When H in an interstitial position (Hᵢ) in monoclinic RbTi₂Br₉ (P2/c) (at the chemical potential limit most favorable to the defect) is calculated with r²SCAN+rVV10 with HSE06 band edges, the ΔH_f (E_F = E_VBM + E_g/2) is 0.96 eV.
We ran r²SCAN with HSE06 band edges on antisite Cu on the Y sublattice (Cu_Y) in delafossite YCuO₂ (R3̄m) (at the chemical potential limit most favorable to the defect) (remark: further charges may be stable) and found that its ΔH_f (E_F = E_VBM + E_g/2) is 0.89 eV.
We ran r²SCAN+rVV10 with HSE06 band edges on Nd at the Pd position in palladium(II) selenite (No. 12) (in equilibrium with the phases into which the crystal would decompose) (remark: further charges may be stable) and found that its ΔH_f (E_F = E_VBM + E_g/2) is 2.42 eV.
When a N dopant on a Se site (N_Se) in monoclinic CuInSeS (Cc) (at the chemical potential limit most favorable to the defect) is calculated with r²SCAN with HSE06 band edges, the ΔH_f (E_F = E_VBM + E_g/2) is 2.84 eV.
When a F dopant on an O site (F_O) in triclinic NaAu(IO₃)₄ (P1) (Wyckoff position 1a at (0.85, 0.34, 0.55), chemical potentials set by the host's decomposition phases) is calculated with r²SCAN with HSE06 band edges, the ΔH_f (E_F = E_VBM + E_g/2) is 0.30 eV.
We ran r²SCAN with HSE06 band edges on antisite S on the Al sublattice (S_Al) in spinel zinc thioaluminate (at the chemical potential limit most favorable to the defect) and found that its ΔH_f (E_F = E_VBM + E_g/2) is 2.53 eV.
We ran r²SCAN+rVV10 with HSE06 band edges on Cd vacancy in MgCd3Te4 (Amm2) (site 2a at 0 0 0.5, in the growth that favours it most) (remark: further charges may be stable) and found that its ΔH_f (E_F = E_VBM + E_g/2) is 1.30 eV.
When a F dopant on a S site (F_S) in orthorhombic Ag₂CdSnSe₂S₂ (Fmm2) (at the chemical potential limit most favorable to the defect) is calculated with r²SCAN+rVV10 with HSE06 band edges, the ΔH_f (E_F = E_VBM + E_g/2) is 1.18 eV.
When an Ag vacancy defect (Vac_Ag) in tetragonal Ag₃BiO₃ (I4₁) (8b (0.03, 0.59, 0.12), μ_i set by the competing phases the host would decompose into) is calculated with r²SCAN with HSE06 band edges (remark: further charges may be stable), the ΔH_f (E_F = E_VBM + E_g/2) is -0.10 eV.
When N on Te's site in Ag2CdSiTe2Se2 (C2) (in the growth that favours it most) is calculated with r²SCAN+rVV10 with HSE06 band edges, the ΔH_f (E_F = E_VBM + E_g/2) is 3.24 eV.
We ran r²SCAN with HSE06 band edges on interstitial Sn (Snᵢ) in monoclinic Hf₃SnO₈ (P2) (at the chemical potential limit most favorable to the defect) (remark: further charges may be stable) and found that its ΔH_f (E_F = E_VBM + E_g/2) is 3.05 eV.
When a Ge dopant on a Ga site (Ge_Ga) in half-Heusler TaPtGa (at the chemical potential limit most favorable to the defect) is calculated with r²SCAN with HSE06 band edges (remark: further charges may be stable), the ΔH_f (E_F = E_VBM + E_g/2) is -0.20 eV.